At the AMSET without the carriers' screening of phonons (r2SCAN's bands fitted to HSE06's, with spin-orbit coupling) level, GaAsSe (R-3m, No. 166) (temperature: 600, bands: hse06, carriers: electrons, doping: 19) shows an electron mobility at 600 K (AMSET) of 110 cm²/Vs, an AMSET electron mobility along the second-best axis at 600 K of 122 cm²/Vs, a polar optical phonon (POP) fraction of intrinsic electron scattering at 600 K of 75 %, an intrinsic electron–polar-phonon scattering rate at 600 K of 39.7 per ps, an AMSET-calculated mobility at 600 K for an electron concentration of 10¹⁹ cm⁻³ of 79 cm²/Vs and an AMSET n-type conductivity at 600 K for n = 10¹⁹ cm⁻³ of 126 S/cm.